Computed values

We ran r²SCAN on monoclinic Na$_{4}$CeO$_{4}$ in #12 and found that its first-neighbor distance r(Ce–O) is 2.20 Å and its first-neighbor distance r(Na–O) is 2.30 Å.